{"compound": "SrAl2Sb2O7", "space_group": "No. 148", "method": "r2SCAN", "cell volume (hexagonal axes, Z = 3) [Å³]": 578.5}
{"compound": "Na5InS4", "space_group": "No. 11", "method": "r2SCAN+rVV10", "cell volume [Å³]": 454.4, "number of formula units Z": 2, "volume per atom [Å³]": 22.72}
{"compound": "PaTa2B3O12", "space_group": "No. 15", "method": "r2SCAN", "cell volume [Å³]": 671.0, "number of formula units Z": 4, "volume per atom [Å³]": 9.320}
{"compound": "Ti3Mo3Ga4", "space_group": "No. 38", "method": "PET-MAD-S 1.6 (machine-learned potential)", "cell volume (Z = 2) [Å³]": 309.5}
{"compound": "GaAl4PAs4", "space_group": "No. 44", "method": "MACE-MPA-0 (machine-learned potential)", "cell volume [Å³]": 457.4, "number of formula units Z": 2, "volume per atom [Å³]": 22.87}
{"compound": "HfTi3N4", "space_group": "No. 47", "method": "GFN1-xTB (tight binding)", "cell volume [Å³]": 75.10, "number of formula units Z": 1}
{"compound": "Ag3Al", "space_group": "Pmm2", "method": "r2SCAN", "cell volume [Å³]": 66.86, "number of formula units Z": 1, "volume per atom [Å³]": 16.72}
{"compound": "Al3NPAs", "space_group": "Imm2", "method": "MACE-MPA-0 (machine-learned potential)", "remark": "doubtful: it relaxed to a cell whose proportions differ from the given one's by over 8%", "cell volume [Å³]": 207.8, "number of formula units Z": 2}
{"compound": "LaScP2", "space_group": "No. 123", "method": "r2SCAN", "cell volume [Å³]": 95.25, "number of atoms in the cell": 4}
{"compound": "BaSr2Ca3", "space_group": "No. 123", "method": "r2SCAN+D3(BJ)", "cell volume (Z = 1) [Å³]": 299.3}
{"compound": "ordered InP0.5As0.5", "space_group": "No. 115", "method": "r2SCAN", "cell volume (4 atoms) [Å³]": 108.3, "volume per atom [Å³]": 27.07}
{"compound": "LaNiO6I", "space_group": "No. 149", "method": "HISS", "cell volume (9 atoms) [Å³]": 119.4}
{"compound": "Ca5InGa2", "space_group": "No. 140", "method": "r2SCAN", "cell volume [Å³]": 972.2, "number of formula units Z": 4}
{"compound": "K2Sc2UTe6", "space_group": "C2/m", "method": "r2SCAN+rVV10", "cell volume (22 atoms) [Å³]": 782.5, "volume per atom [Å³]": 35.57}
{"compound": "Rb2CdF4", "space_group": "No. 139", "method": "HSE06", "cell volume (14 atoms) [Å³]": 276.8}
{"compound": "ordered AlAs0.5Sb0.5", "space_group": "No. 160", "method": "TPSS", "cell volume (hexagonal axes) [Å³]": 317.9, "number of atoms in the cell": 12, "volume per atom [Å³]": 26.49}
{"compound": "Sc5MnIr6", "space_group": "No. 71", "method": "r2SCAN", "cell volume (Z = 2) [Å³]": 387.6}
{"compound": "Y6MoO12", "space_group": "No. 148", "method": "PET-OMAD-S+D3(BJ) (machine-learned potential)", "cell volume (hexagonal axes, 57 atoms) [Å³]": 740.2}
{"compound": "Ta8Os", "space_group": "No. 148", "method": "r2SCAN+rVV10", "cell volume (hexagonal axes, Z = 3) [Å³]": 467.4}
{"compound": "SrCaCu2As2", "space_group": "P-3m1", "method": "PET-OMat-S (machine-learned potential)", "cell volume [Å³]": 128.4, "number of atoms in the cell": 6}
{"compound": "ZrTiSi4", "space_group": "No. 59", "method": "SevenNet-0 (machine-learned potential)", "cell volume [Å³]": 188.4, "number of formula units Z": 2}
{"compound": "BiInO3", "space_group": "No. 8", "method": "MACE-MPA-0 (machine-learned potential)", "cell volume (Z = 2) [Å³]": 171.3}
{"compound": "NbRhZn", "space_group": "No. 107", "method": "r2SCAN", "cell volume [Å³]": 90.32, "number of atoms in the cell": 6}
{"compound": "WI3", "space_group": "P63/mcm", "method": "r2SCAN+U", "cell volume (8 atoms) [Å³]": 327.8, "volume per atom [Å³]": 40.97}